MgNi₃N (Pm3̄m, No. 221)
functional: r²SCAN
conventional cell volume: 53.90 Å³
number of atoms in the cell: 5